Calculated properties

| Compound | Symmetry | System | Functional | Remark | Result |
|---|---|---|---|---|---|
| Ga4ZnNi3Y2 | P-4m2 | neutral Zn antisite on the Ni site (4-fold site), 30-atom cell | DFT (LDA) | - | density of states within about 0.4 eV of the Fermi level 0.579 states/eV per atom |
| YSrO | C2/m | - | r2SCAN+rVV10 | - | mean Bader charge (Sr) 0.41 e; mean Bader charge (Y) 1.09 e; mean Bader charge (O) -1.50 e |
| LaY7 | Fm-3m | - | DFT (r2SCAN) | - | shear modulus 21.9 GPa; Young's modulus 54.5 GPa; Poisson ratio 0.24; density 4.64 g/cm³; hydrostatic bulk modulus 35.5 GPa; universal anisotropy index 1.3 |
| Pd2NbTi | P4/mmm | - | DFT (r2SCAN) | metallic, and in good metals electrons carry most of the heat | bulk over shear modulus 2.74; longitudinal sound speed 5.45 km/s; transverse sound speed 2.70 km/s; mean sound speed 3.03 km/s; Debye temperature 360 K; minimum lattice thermal conductivity 0.96 W/(m K) |
| Gd3WO9B | P63 | - | HSE06, on the structure from r2SCAN | - | electronic permittivity in HSE06 3.99 |
| C3H5AuClN | P21/m | at 4 GPa | rVV10 | doubtful: the cell isn't fully relaxed | volume 10.2 Å³ per atom |
| Rh6AuIn5 | Cmmm | - | DFT (r2SCAN) | - | volume 16.3 Å³ per atom |
| ULiCsCl5 | C2/c | - | hybrid DFT (HSE06) | - | theoretical band gap 3.08 eV |